Task: estimate the DFT (r2SCAN) result for MnSn₃ (space group P-1).
Answer: states at Fermi level with spin-orbit coupling 0.48 per eV per atom

Task: estimate the r²SCAN+rVV10 result for MgPtSe2 (space group Immm).
Answer: states at Fermi level with spin-orbit coupling 0.07 per eV per atom

Task: estimate the DFT (r2SCAN) result for Fe₆RhIr₃ (space group P2₁/m).
Answer: states at Fermi level with spin-orbit coupling 0.41 per eV per atom and cohesive energy with spin-orbit coupling 5.38 eV/atom

Q: What does r²SCAN+rVV10 give for Ga₂BiAs (space group P-4m2)?
A: The states at Fermi level with spin-orbit coupling is 0.02 per eV per atom.

Task: estimate the DFT (r2SCAN) result for Pu2F5 (space group Ibam).
Answer: states at Fermi level with spin-orbit coupling 1.24 per eV per atom

Q: What does DFT (r2SCAN) give for PdGa₂Sn (space group P2₁/m)?
A: The states at Fermi level with spin-orbit coupling is 0.35 per eV per atom.

Task: estimate the DFT (r2SCAN) result for HfPdGa (space group P-62m).
Answer: states at Fermi level with spin-orbit coupling 0.25 per eV per atom

Task: estimate the DFT (r2SCAN) result for Pd₈BiTe₂ (space group Cm).
Answer: states at Fermi level with spin-orbit coupling 0.47 per eV per atom

Q: What does DFT (r2SCAN) give for TiPt₈Cu₂ (space group C2/m)?
A: The states at Fermi level with spin-orbit coupling is 0.75 per eV per atom and the cohesive energy with spin-orbit coupling is 5.26 eV/atom.

Q: What does DFT (r2SCAN) give for NiPd2Sn4 (space group C2/m)?
A: The states at Fermi level with spin-orbit coupling is 0.40 per eV per atom.

Q: What does DFT (r2SCAN) give for Er₃Os₄Ge₁₃ (space group Pm-3n)?
A: The states at Fermi level with spin-orbit coupling is 0.34 per eV per atom.

Task: estimate the DFT (r2SCAN) result for Sc6IrAl3 (space group P21/m).
Answer: states at Fermi level with spin-orbit coupling 0.59 per eV per atom and cohesive energy with spin-orbit coupling 4.65 eV/atom

Task: estimate the r²SCAN+rVV10 result for Au₂Sb₃ (space group R-3m).
Answer: states at Fermi level with spin-orbit coupling 0.49 per eV per atom

Task: estimate the DFT (r2SCAN) result for TaV₂B₆ (space group P6/mmm).
Answer: states at Fermi level with spin-orbit coupling 0.42 per eV per atom and cohesive energy with spin-orbit coupling 6.72 eV/atom

Task: estimate the DFT (r2SCAN) result for TiPd₈Sn₂ (space group C2/m).
Answer: states at Fermi level with spin-orbit coupling 0.46 per eV per atom

Task: estimate the DFT (r2SCAN) result for CaAuZnGa2 (space group Imm2).
Answer: states at Fermi level with spin-orbit coupling 0.36 per eV per atom